Calculated properties

PNO2F6 (space group C2/m, #12) was studied in r2SCAN+D3(BJ) (remark: doubtful), where its harmonic mean of the directional hole effective masses equals 8.940 m0.
Within DFT (r2SCAN), NiMoP8 (space group P-31c, #163) is found to have a centroid of the phonon DOS of 294 cm^-1, a Debye temperature from the first moment of the phonon density of states of 565 K, a maximum phonon gap width Δω_max of 16 cm^-1, an energy of zero-point lattice vibrations of 54.7 meV/atom and a specific heat cv at 298 K of 0.519 J g⁻¹ K⁻¹.
C2/c Ta2O5(100) on Cmc21 BaZnF4(110) was studied in r2SCAN+rVV10 with HSE06 band edges, where its valence-band offset (film minus the substrate) equals 0.69 eV and its conduction-band offset (film minus the substrate) equals -1.79 eV.
Within DFT (r2SCAN), V6W3Ru (space group P21/m) is found to have a V–Ru nearest-neighbor distance of 2.59 Å, a shortest V–V bond length of 2.59 Å and a V–W nearest-neighbor distance of 2.59 Å.